We ran r2SCAN with spin–orbit coupling on Li2MgPb in Fm-3m (remark: The undoped crystal's own electrons and holes change the coefficient by 10 μV/K or more up to 10²¹ per cm³ at 300 K, up to 10²¹ at 600 K and up to 10²¹ at 900 K, and the second set's often at heavier doping and lower temperature too. Those values hang on the overlap, and on giving electrons and holes the same relaxation time. r2SCAN can close a real gap. HSE06 gives these bands no gap) and found that its intrinsic conductivity per unit relaxation time (σ/τ) at T = 300 K is 450 ×10¹⁸ per Ω m s, its intrinsic conductivity per unit relaxation time (σ/τ) at T = 600 K is 460 ×10¹⁸ per Ω m s and its intrinsic conductivity per unit relaxation time (σ/τ) at T = 900 K is 460 ×10¹⁸ per Ω m s. When Ag2MgSiTe4 in I-42m is calculated with HSE06 with spin–orbit coupling, the intrinsic conductivity per unit relaxation time (σ/τ) at T = 600 K is 1.7e-05 ×10¹⁸ per Ω m s and the intrinsic conductivity per unit relaxation time (σ/τ) at T = 900 K is 0.0020 ×10¹⁸ per Ω m s. We ran HSE06 with spin–orbit coupling on Cu2BeSnTe4 in I-4 and found that its ratio of a-axis electrical conductivity to relaxation time at 300 K without doping is 2e-05 ×10¹⁸ per Ω m s, its ratio of a-axis electrical conductivity to relaxation time at 600 K without doping is 0.017 ×10¹⁸ per Ω m s, its ratio of a-axis electrical conductivity to relaxation time at 900 K without doping is 0.21 ×10¹⁸ per Ω m s, its σcc/τ at zero doping and T = 300 K is 1.8e-05 ×10¹⁸ per Ω m s, its σcc/τ at zero doping and T = 600 K is 0.015 ×10¹⁸ per Ω m s and its σcc/τ at zero doping and T = 900 K is 0.19 ×10¹⁸ per Ω m s. When Mg2TiTa2N6 in C2/m is calculated with HSE06 with spin–orbit coupling, the intrinsic σ/τ along the most conductive axis at 900 K is 0.00038 ×10¹⁸ per Ω m s, the second-highest principal conductivity over scattering time at 900 K without doping is 0.00032 ×10¹⁸ per Ω m s and the intrinsic conductivity per relaxation time σ/τ at 900 K along the least conductive axis is 0.00015 ×10¹⁸ per Ω m s. When ScSe2 in C2/m is calculated with HSE06 with spin–orbit coupling, the intrinsic σ/τ along the most conductive axis at 600 K is 0.0016 ×10¹⁸ per Ω m s, the intrinsic σ/τ along the most conductive axis at 900 K is 0.049 ×10¹⁸ per Ω m s, the second-highest principal conductivity over scattering time at 600 K without doping is 0.0016 ×10¹⁸ per Ω m s, the second-highest principal conductivity over scattering time at 900 K without doping is 0.047 ×10¹⁸ per Ω m s, the intrinsic conductivity per relaxation time σ/τ at 600 K along the least conductive axis is 0.00037 ×10¹⁸ per Ω m s and the intrinsic conductivity per relaxation time σ/τ at 900 K along the least conductive axis is 0.012 ×10¹⁸ per Ω m s. When Cu2HgSiTe2S2 in C2 is calculated with HSE06 with spin–orbit coupling, the intrinsic conductivity per unit relaxation time (σ/τ) at T = 600 K is 0.00025 ×10¹⁸ per Ω m s and the intrinsic conductivity per unit relaxation time (σ/τ) at T = 900 K is 0.012 ×10¹⁸ per Ω m s. We ran r2SCAN with spin–orbit coupling on LaPt2B in P6222 (remark: The undoped crystal's own electrons and holes change the coefficient by 10 μV/K or more up to 10²¹ per cm³ at 300 K, up to 10²¹ at 600 K and up to 10²¹ at 900 K, and the second set's often at heavier doping and lower temperature too. Those values, of which some even have their sign reversed, hang on the overlap, and on giving electrons and holes the same relaxation time. r2SCAN can close a real gap. HSE06 gives these bands no gap) and found that its intrinsic conductivity per unit relaxation time (σ/τ) at T = 300 K is 120 ×10¹⁸ per Ω m s, its intrinsic conductivity per unit relaxation time (σ/τ) at T = 600 K is 120 ×10¹⁸ per Ω m s and its intrinsic conductivity per unit relaxation time (σ/τ) at T = 900 K is 120 ×10¹⁸ per Ω m s. We ran r2SCAN+U with spin–orbit coupling on CaNiO3 in P63mc and found that its intrinsic conductivity per unit relaxation time (σ/τ) at T = 900 K is 0.00046 ×10¹⁸ per Ω m s. When Ba3Si2As4 in C2/c is calculated with HSE06 with spin–orbit coupling, the intrinsic σ/τ along the most conductive axis at 900 K is 0.0044 ×10¹⁸ per Ω m s, the second-highest principal conductivity over scattering time at 900 K without doping is 0.0041 ×10¹⁸ per Ω m s and the intrinsic conductivity per relaxation time σ/τ at 900 K along the least conductive axis is 0.0017 ×10¹⁸ per Ω m s. When BaCu2O4 in I41/a is calculated with r2SCAN with spin–orbit coupling (remark: The undoped crystal's own electrons and holes change the coefficient by 10 μV/K or more up to 10¹⁸ per cm³ at 600 K and up to 10²⁰ at 900 K, and the second set's often at heavier doping and lower temperature too. Those values hang on the gap, and on giving electrons and holes the same relaxation time. r2SCAN usually makes a gap too narrow. HSE06 gives these bands a gap of 2.22 eV; The holes are so heavy that they may hop rather than move in bands, which the calculation assumes), the intrinsic conductivity per unit relaxation time (σ/τ) at T = 600 K is 0.0014 ×10¹⁸ per Ω m s and the intrinsic conductivity per unit relaxation time (σ/τ) at T = 900 K is 0.049 ×10¹⁸ per Ω m s. When AgF in P63/mmc is calculated with HSE06 with spin–orbit coupling, the intrinsic conductivity per unit relaxation time (σ/τ) at T = 900 K is 0.0024 ×10¹⁸ per Ω m s. We ran HSE06 on Li3DySb2 in P-3m1 and found that its ratio of a-axis electrical conductivity to relaxation time at 300 K without doping is 0.14 ×10¹⁸ per Ω m s, its ratio of a-axis electrical conductivity to relaxation time at 600 K without doping is 1.2 ×10¹⁸ per Ω m s, its ratio of a-axis electrical conductivity to relaxation time at 900 K without doping is 3.3 ×10¹⁸ per Ω m s, its σcc/τ at zero doping and T = 300 K is 0.34 ×10¹⁸ per Ω m s, its σcc/τ at zero doping and T = 600 K is 2.7 ×10¹⁸ per Ω m s and its σcc/τ at zero doping and T = 900 K is 6.5 ×10¹⁸ per Ω m s. When TiPtSi in Pnma is calculated with r2SCAN with spin–orbit coupling (remark: The undoped crystal's own electrons and holes change the coefficient by 10 μV/K or more up to 10²¹ per cm³ at 300 K, up to 10²¹ at 600 K and up to 10²¹ at 900 K, and the second set's often at heavier doping and lower temperature too. Those values hang on the overlap, and on giving electrons and holes the same relaxation time. HSE06 gives these bands no gap), the intrinsic conductivity per unit relaxation time (σ/τ) at T = 300 K is 20 ×10¹⁸ per Ω m s, the intrinsic conductivity per unit relaxation time (σ/τ) at T = 600 K is 27 ×10¹⁸ per Ω m s and the intrinsic conductivity per unit relaxation time (σ/τ) at T = 900 K is 34 ×10¹⁸ per Ω m s. We ran r2SCAN with spin–orbit coupling on Rb2HgSnTe4 in I-42m (remark: The undoped crystal's own electrons and holes change the coefficient by 10 μV/K or more up to 10¹⁸ per cm³ at 600 K and up to 10¹⁹ at 900 K, and the second set's often at heavier doping and lower temperature too. Those values, of which some even have their sign reversed, hang on the gap, and on giving electrons and holes the same relaxation time. r2SCAN usually makes a gap too narrow. HSE06 gives these bands a gap of 1.00 eV) and found that its ratio of a-axis electrical conductivity to relaxation time at 300 K without doping is 8.2e-06 ×10¹⁸ per Ω m s, its ratio of a-axis electrical conductivity to relaxation time at 600 K without doping is 0.0094 ×10¹⁸ per Ω m s, its ratio of a-axis electrical conductivity to relaxation time at 900 K without doping is 0.13 ×10¹⁸ per Ω m s, its σcc/τ at zero doping and T = 300 K is 8.3e-06 ×10¹⁸ per Ω m s, its σcc/τ at zero doping and T = 600 K is 0.010 ×10¹⁸ per Ω m s and its σcc/τ at zero doping and T = 900 K is 0.15 ×10¹⁸ per Ω m s. We ran r2SCAN with spin–orbit coupling on m-GaTe and found that its intrinsic σ/τ along the most conductive axis at 600 K is 4e-05 ×10¹⁸ per Ω m s, its intrinsic σ/τ along the most conductive axis at 900 K is 0.0045 ×10¹⁸ per Ω m s, its second-highest principal conductivity over scattering time at 600 K without doping is 3.6e-05 ×10¹⁸ per Ω m s, its second-highest principal conductivity over scattering time at 900 K without doping is 0.0041 ×10¹⁸ per Ω m s, its intrinsic conductivity per relaxation time σ/τ at 600 K along the least conductive axis is 1.1e-05 ×10¹⁸ per Ω m s and its intrinsic conductivity per relaxation time σ/τ at 900 K along the least conductive axis is 0.0016 ×10¹⁸ per Ω m s. We ran r2SCAN with spin–orbit coupling on CdAlSbSe in R3m (remark: The undoped crystal's own electrons and holes change the coefficient by 10 μV/K or more up to 10¹⁸ per cm³ at 900 K, and the second set's often at heavier doping and lower temperature too. Those values hang on the gap, and on giving electrons and holes the same relaxation time. r2SCAN usually makes a gap too narrow. HSE06 gives these bands a gap of 1.06 eV) and found that its intrinsic conductivity per unit relaxation time (σ/τ) at T = 600 K is 0.0018 ×10¹⁸ per Ω m s and its intrinsic conductivity per unit relaxation time (σ/τ) at T = 900 K is 0.036 ×10¹⁸ per Ω m s. We ran r2SCAN with spin–orbit coupling on ordered Hg0.25Cd0.75O in Pmn21 (remark: The undoped crystal's own electrons and holes change the coefficient by 10 μV/K or more up to 10²⁰ per cm³ at 300 K, up to 10²⁰ at 600 K and up to 10²¹ at 900 K, and the second set's often at heavier doping and lower temperature too. Those values, of which some even have their sign reversed, hang on the gap, and on giving electrons and holes the same relaxation time. r2SCAN usually makes a gap too narrow. HSE06 gives these bands a gap of 0.56 eV) and found that its ratio of a-axis electrical conductivity to relaxation time at 300 K without doping is 1.3 ×10¹⁸ per Ω m s, its ratio of a-axis electrical conductivity to relaxation time at 600 K without doping is 3.6 ×10¹⁸ per Ω m s, its ratio of a-axis electrical conductivity to relaxation time at 900 K without doping is 6.1 ×10¹⁸ per Ω m s, its σb/τ (undoped, 300 K) is 1.3 ×10¹⁸ per Ω m s, its σb/τ (undoped, 600 K) is 3.5 ×10¹⁸ per Ω m s and its σb/τ (undoped, 900 K) is 6.0 ×10¹⁸ per Ω m s. When anti-K2NiF4-type Sr4Sb2O is calculated with r2SCAN with spin–orbit coupling, the intrinsic conductivity per unit relaxation time (σ/τ) at T = 600 K is 5e-05 ×10¹⁸ per Ω m s and the intrinsic conductivity per unit relaxation time (σ/τ) at T = 900 K is 0.0039 ×10¹⁸ per Ω m s. We ran r2SCAN with spin–orbit coupling on Sc2Te3 in R-3 (remark: The undoped crystal's own electrons and holes change the coefficient by 10 μV/K or more up to 10¹⁸ per cm³ at 300 K, up to 10¹⁹ at 600 K and up to 10²⁰ at 900 K, and the second set's often at heavier doping and lower temperature too. Those values hang on the gap, and on giving electrons and holes the same relaxation time. r2SCAN usually makes a gap too narrow. HSE06 gives these bands a gap of 0.56 eV) and found that its intrinsic conductivity per unit relaxation time (σ/τ) at T = 300 K is 0.080 ×10¹⁸ per Ω m s, its intrinsic conductivity per unit relaxation time (σ/τ) at T = 600 K is 1.3 ×10¹⁸ per Ω m s and its intrinsic conductivity per unit relaxation time (σ/τ) at T = 900 K is 4.0 ×10¹⁸ per Ω m s. We ran r2SCAN with spin–orbit coupling on PbS3 in P21/m (remark: The undoped crystal's own electrons and holes change the coefficient by 10 μV/K or more up to 10¹⁸ per cm³ at 600 K and up to 10¹⁹ at 900 K, and the second set's often at heavier doping and lower temperature too. Those values hang on the gap, and on giving electrons and holes the same relaxation time. r2SCAN usually makes a gap too narrow. HSE06 gives these bands a gap of 0.60 eV) and found that its intrinsic σ/τ along the most conductive axis at 300 K is 0.0021 ×10¹⁸ per Ω m s, its intrinsic σ/τ along the most conductive axis at 600 K is 0.20 ×10¹⁸ per Ω m s, its intrinsic σ/τ along the most conductive axis at 900 K is 1.1 ×10¹⁸ per Ω m s, its second-highest principal conductivity over scattering time at 300 K without doping is 0.0012 ×10¹⁸ per Ω m s, its second-highest principal conductivity over scattering time at 600 K without doping is 0.12 ×10¹⁸ per Ω m s and its second-highest principal conductivity over scattering time at 900 K without doping is 0.74 ×10¹⁸ per Ω m s. We ran HSE06 with spin–orbit coupling on Nb2O3 in R-3 (remark: The electrons are so heavy that they may hop rather than move in bands, which the calculation assumes) and found that its intrinsic conductivity per unit relaxation time (σ/τ) at T = 300 K is 0.00048 ×10¹⁸ per Ω m s, its intrinsic conductivity per unit relaxation time (σ/τ) at T = 600 K is 0.12 ×10¹⁸ per Ω m s and its intrinsic conductivity per unit relaxation time (σ/τ) at T = 900 K is 0.83 ×10¹⁸ per Ω m s. We ran HSE06 with spin–orbit coupling on BiInTe in Pnma and found that its intrinsic conductivity per unit relaxation time (σ/τ) at T = 300 K is 0.0017 ×10¹⁸ per Ω m s, its intrinsic conductivity per unit relaxation time (σ/τ) at T = 600 K is 0.16 ×10¹⁸ per Ω m s and its intrinsic conductivity per unit relaxation time (σ/τ) at T = 900 K is 0.97 ×10¹⁸ per Ω m s. When CuIn2AsTe2 in I-4m2 is calculated with r2SCAN with spin–orbit coupling (remark: The undoped crystal's own electrons and holes change the coefficient by 10 μV/K or more up to 10¹⁹ per cm³ at 300 K, up to 10¹⁹ at 600 K and up to 10²⁰ at 900 K, and the second set's often at heavier doping and lower temperature too. Those values, of which some even have their sign reversed, hang on the gap, and on giving electrons and holes the same relaxation time. r2SCAN usually makes a gap too narrow. HSE06 gives these bands a gap of 0.44 eV), the ratio of a-axis electrical conductivity to relaxation time at 300 K without doping is 0.28 ×10¹⁸ per Ω m s, the ratio of a-axis electrical conductivity to relaxation time at 600 K without doping is 0.86 ×10¹⁸ per Ω m s, the ratio of a-axis electrical conductivity to relaxation time at 900 K without doping is 1.8 ×10¹⁸ per Ω m s, the σcc/τ at zero doping and T = 600 K is 0.83 ×10¹⁸ per Ω m s and the σcc/τ at zero doping and T = 900 K is 1.7 ×10¹⁸ per Ω m s. We ran HSE06 with spin–orbit coupling on orthorhombic Ca2Si in Pnma and found that its intrinsic conductivity per unit relaxation time (σ/τ) at T = 600 K is 0.0046 ×10¹⁸ per Ω m s and its intrinsic conductivity per unit relaxation time (σ/τ) at T = 900 K is 0.085 ×10¹⁸ per Ω m s. We ran HSE06 with spin–orbit coupling on ZrSe5 in Cmcm and found that its ratio of a-axis electrical conductivity to relaxation time at 300 K without doping is 0.34 ×10¹⁸ per Ω m s, its ratio of a-axis electrical conductivity to relaxation time at 600 K without doping is 4.7 ×10¹⁸ per Ω m s, its ratio of a-axis electrical conductivity to relaxation time at 900 K without doping is 13 ×10¹⁸ per Ω m s, its σb/τ (undoped, 300 K) is 0.0017 ×10¹⁸ per Ω m s, its σb/τ (undoped, 600 K) is 0.022 ×10¹⁸ per Ω m s and its σb/τ (undoped, 900 K) is 0.057 ×10¹⁸ per Ω m s. We ran HSE06 with spin–orbit coupling on AgHg2AlSe4 in I-42m and found that its ratio of a-axis electrical conductivity to relaxation time at 600 K without doping is 0.00071 ×10¹⁸ per Ω m s, its ratio of a-axis electrical conductivity to relaxation time at 900 K without doping is 0.027 ×10¹⁸ per Ω m s, its σcc/τ at zero doping and T = 600 K is 0.00066 ×10¹⁸ per Ω m s and its σcc/τ at zero doping and T = 900 K is 0.026 ×10¹⁸ per Ω m s. We ran r2SCAN with spin–orbit coupling on Ca5P3F in P63/mcm and found that its ratio of a-axis electrical conductivity to relaxation time at 600 K without doping is 0.00032 ×10¹⁸ per Ω m s, its ratio of a-axis electrical conductivity to relaxation time at 900 K without doping is 0.014 ×10¹⁸ per Ω m s, its σcc/τ at zero doping and T = 600 K is 0.00086 ×10¹⁸ per Ω m s and its σcc/τ at zero doping and T = 900 K is 0.037 ×10¹⁸ per Ω m s. When Y2AgP2O in C2/m is calculated with r2SCAN with spin–orbit coupling (remark: The undoped crystal's own electrons and holes change the coefficient by 10 μV/K or more up to 10¹⁹ per cm³ at 300 K, up to 10²⁰ at 600 K and up to 10²⁰ at 900 K, and the second set's often at heavier doping and lower temperature too. Those values, of which some even have their sign reversed, hang on the gap, and on giving electrons and holes the same relaxation time. r2SCAN usually makes a gap too narrow. HSE06 gives these bands a gap of 0.35 eV), the intrinsic conductivity per relaxation time σ/τ at 300 K along the least conductive axis is 0.15 ×10¹⁸ per Ω m s, the intrinsic conductivity per relaxation time σ/τ at 600 K along the least conductive axis is 1.1 ×10¹⁸ per Ω m s and the intrinsic conductivity per relaxation time σ/τ at 900 K along the least conductive axis is 2.6 ×10¹⁸ per Ω m s. We ran HSE06 with spin–orbit coupling on CdAlSbTe in R3m and found that its ratio of a-axis electrical conductivity to relaxation time at 900 K without doping is 0.00030 ×10¹⁸ per Ω m s and its σcc/τ at zero doping and T = 900 K is 0.00018 ×10¹⁸ per Ω m s. When LaSe2 in P21/c is calculated with HSE06 with spin–orbit coupling, the intrinsic σ/τ along the most conductive axis at 600 K is 0.024 ×10¹⁸ per Ω m s, the intrinsic σ/τ along the most conductive axis at 900 K is 0.34 ×10¹⁸ per Ω m s, the second-highest principal conductivity over scattering time at 600 K without doping is 0.016 ×10¹⁸ per Ω m s, the second-highest principal conductivity over scattering time at 900 K without doping is 0.23 ×10¹⁸ per Ω m s, the intrinsic conductivity per relaxation time σ/τ at 600 K along the least conductive axis is 0.0042 ×10¹⁸ per Ω m s and the intrinsic conductivity per relaxation time σ/τ at 900 K along the least conductive axis is 0.059 ×10¹⁸ per Ω m s. We ran HSE06 with spin–orbit coupling on ZrPtGe in Pnma and found that its ratio of a-axis electrical conductivity to relaxation time at 300 K without doping is 15 ×10¹⁸ per Ω m s, its ratio of a-axis electrical conductivity to relaxation time at 600 K without doping is 16 ×10¹⁸ per Ω m s, its ratio of a-axis electrical conductivity to relaxation time at 900 K without doping is 18 ×10¹⁸ per Ω m s, its σb/τ (undoped, 300 K) is 26 ×10¹⁸ per Ω m s, its σb/τ (undoped, 600 K) is 31 ×10¹⁸ per Ω m s and its σb/τ (undoped, 900 K) is 38 ×10¹⁸ per Ω m s. When ordered Sr0.2Ca0.8Te in I4/mmm is calculated with HSE06 with spin–orbit coupling, the intrinsic conductivity per unit relaxation time (σ/τ) at T = 900 K is 2.7e-05 ×10¹⁸ per Ω m s.